1. Pb₅Se₂Te₃ (C2/m), substitutional Li on the Pb site (Li_Pb) (next to 6 Se), substitution level 1/15: BEEF-vdW (remark: doubtful: it includes the strain energy of another functional's geometry) energy of substitution -0.07 eV
2. InGa₃N₄ (Pmm2), substitutional C on the N site (C_N) (next to 2 Ga and 2 In), substitution level 1/16: HSE06 energy of substitution 3.29 eV
3. TaZn2 (P63/mmc), Li substituting for Zn (6-fold site), 1 in 24: MACE-MPA-0 (machine-learned potential) energy of substitution 0.59 eV
4. pilsenite (Bi₄Te₃) (R3̄m), substitutional Lu on the Bi site (Lu_Bi) (3-fold site), substitution level 1/16: HSE06 (remark: doubtful: it includes the strain energy of another functional's geometry) energy of substitution -0.65 eV